DFT-HSE06 run on SnAlCuSe4 (I-4) finished: cell volume (Z = 2) = 355.9 Å³
r²SCAN+rVV10 run on GeTeSe (P1) finished: cell volume = 185.6 Å³, number of atoms in the cell = 6, volume per atom = 30.94 Å³
r²SCAN+D3(BJ) run on Sn2TeS6 (P-31m) finished: cell volume = 213.5 Å³, number of formula units Z = 1, volume per atom = 23.72 Å³
DFT (LDA) run on AuCl (I4_1/amd) finished: cell volume = 365.3 Å³, number of atoms in the cell = 16
DFT (LDA) run on La3GeS2 (Immm) finished: cell volume = 310.5 Å³, number of atoms in the cell = 12
SevenNet-0 (machine-learned potential) run on ordered PbS0.5Se0.5 (P3m1) finished: cell volume (4 atoms) = 116.0 Å³, volume per atom = 28.99 Å³
DFT-r2SCAN run on GaAlNa2F8 (Amm2) finished: cell volume = 296.6 Å³, number of formula units Z = 2
MACE-MPA-0 (machine-learned potential) run on Ti3HfO8 (P2/m) finished: cell volume = 134.2 Å³, number of formula units Z = 1, volume per atom = 11.18 Å³
DFT-PBEsol run on GaBiTeO6 (P312) finished: cell volume = 115.9 Å³, number of atoms in the cell = 9
MACE-MPA-0 (machine-learned potential) run on Ga3AlBa4O10 (Fmm2) finished: cell volume = 1129 Å³, number of formula units Z = 4
DFT-PBEsol run on Mo4W2NbTa2 (C2/m) finished: cell volume = 288.7 Å³, number of atoms in the cell = 18, volume per atom = 16.04 Å³
r²SCAN+rVV10 run on Rb2KCdBr5 (I4/mcm) finished: cell volume (Z = 4) = 1238 Å³
r²SCAN+rVV10 run on InHg2NaS4 (I-42m) finished: cell volume (Z = 2) = 413.9 Å³, volume per atom = 25.87 Å³
r²SCAN+U run on Ti2V2O7 (C2/m) finished: cell volume (22 atoms) = 266.6 Å³, volume per atom = 12.12 Å³
DFT-r2SCAN run on Cd2Li2RbF7 (I4/mmm) finished: cell volume = 337.7 Å³, number of atoms in the cell = 24
HSE06+D3 run on CuGa2AsTe2 (I-4m2) finished: cell volume (Z = 2) = 297.4 Å³
DFT-r2SCAN run on Al3Ta2C4 (P6_3/mmc) finished: cell volume = 200.5 Å³, number of formula units Z = 2
DFT-PBE run on PbCuP2 (I-42d) finished: cell volume (Z = 4) = 367.2 Å³, volume per atom = 22.95 Å³
DFT-r2SCAN run on Ni6Ge3Sb (Pmc2_1) finished: cell volume = 263.2 Å³, number of formula units Z = 2, volume per atom = 13.16 Å³
r²SCAN+SOC run on AlZr2Si2 (Immm) finished: cell volume = 171.7 Å³, number of atoms in the cell = 10, volume per atom = 17.17 Å³
r²SCAN+rVV10 run on PuKGeSe4 (P2_1) finished: cell volume = 401.7 Å³, number of atoms in the cell = 14
DFT-r2SCAN run on GaAsO4 (C2221) finished: cell volume = 355.7 Å³, number of formula units Z = 4
DFT-HSE06 run on ZrGe5Ta2C2 (I4/mmm) finished: cell volume = 314.4 Å³, number of atoms in the cell = 20
DFT-r2SCAN run on chalcopyrite MgSnAs2 (I-42d) finished: cell volume (Z = 4) = 442.4 Å³, volume per atom = 27.65 Å³